With HSE06, we obtain for monoclinic Ba2Ir2Al7Tl [P2/m] a cell volume V of 265.7 Å³ and a number of formula units Z of 1.
Calculations on monoclinic Hg2Pd3 [C2/m] with PBEsol yield a cell volume V (Z = 2) of 164.4 Å³.
With HISS, we obtain for PtNiGeSi [Pmc21] a cell volume V of 110.8 Å³ and a number of atoms in the cell of 8.
Calculations on monoclinic LiAlSiGeO6 [C2] with SevenNet-0 (machine-learned potential) yield a unit cell volume of 421.5 Å³ and a number of atoms in the cell of 40.
Calculations on monoclinic CuSbCl4 [P2/m] with PBEsol+D3 yield a volume of the unit cell of 135.0 Å³, a number of formula units Z of 1 and a volume per atom of 22.51 Å³.
Calculations on tetragonal TiPd2SiGe [I4mm] with r²SCAN yield a volume of the conventional unit cell of 158.2 Å³ and a number of atoms in the cell of 10.
With r2SCAN+SOC, we obtain for trigonal ScZrSnN [P-3m1] a cell volume of 136.8 Å³ and a number of formula units Z of 2.
Calculations on Be2HCl3 [C2] with r2SCAN+rVV10 yield a unit cell volume of 220.0 Å³ and a number of atoms in the cell of 12.
Calculations on trigonal VWSi2C4 [P3m1] with PET-OMAD-S (machine-learned potential) yield a volume of the unit cell of 89.04 Å³, a number of atoms in the cell of 8 and a volume per atom of 11.13 Å³.
With r2SCAN+rVV10, we obtain for monoclinic RbK2SnSb3 [Cm] a unit cell volume of 536.8 Å³ and a number of atoms in the cell of 14.
With PET-OMat-S (machine-learned potential), we obtain for Ru5Ir [Cmmm] a unit-cell volume (12 atoms) of 167.0 Å³ and a volume per atom of 13.92 Å³.
With r²SCAN, we obtain for monoclinic ordered CaTa0.75Nb0.25N2 [P2/m] a volume of the unit cell (32 atoms) of 385.9 Å³.